DFT results

r2SCAN meta-GGA predicts that BaTe3 in P-421m has a unit cell volume of 289.7 Å³, a number of formula units Z of 2 and a volume per atom of 36.21 Å³.
r2SCAN meta-GGA predicts that ScCu2 in I4/mmm has a unit-cell volume of 88.98 Å³ and a number of atoms in the cell of 6.
r2SCAN meta-GGA gives KBa5Bi6O18 in P3 a cell volume V of 488.7 Å³ and a number of atoms in the cell of 30.
DFT-LDA gives Ga4PAsSb2 in Pmm2 a cell volume of 193.6 Å³, a number of formula units Z of 1 and a volume per atom of 24.21 Å³.
r2SCAN meta-GGA predicts that B2 RuAl in Pm-3m has a cell volume of 26.48 Å³, a number of formula units Z of 1 and a volume per atom of 13.24 Å³.
AM05 predicts that BiTeI in P3m1 (remark: it relaxed far from the starting structure) has a cell volume V of 171.5 Å³ and a number of atoms in the cell of 3.
r2SCAN+D3 predicts that HgIF in P4/nmm has a volume of the conventional unit cell of 137.3 Å³ and a number of atoms in the cell of 6.
HSE06 hybrid DFT gives InAl7As7Bi in Cm a cell volume V (Z = 2) of 782.3 Å³.
DFT (PBEsol) gives Sr2GeSe4 in Ama2 a unit-cell volume (Z = 4) of 789.1 Å³.
DFT (PBEsol) predicts that CsK2P in Fm-3m has a unit cell volume of 521.4 Å³ and a number of formula units Z of 4.
MACE-MPA-0 (machine-learned potential) gives Na2LiRhCl6 in R3 a conventional cell volume (hexagonal axes, 30 atoms) of 746.2 Å³.
PBE+D3(BJ) gives face-centered cubic Li a unit cell volume of 75.61 Å³ and a number of atoms in the cell of 4.
DFT (PBEsol) gives TaSi6CGe6 in Cm a unit cell volume of 548.3 Å³ and a number of atoms in the cell of 28.
DFT (PBEsol) predicts that HfMnPtRh in F-43m has a unit-cell volume (Z = 4) of 250.6 Å³.
PET-MAD-S 1.6+D3(BJ) (machine-learned potential) gives ZrSn3Se8 in P-3m1 a unit cell volume (Z = 1) of 312.3 Å³.
r2SCAN meta-GGA predicts that HfVGe in I4/mmm has a cell volume (Z = 4) of 199.4 Å³.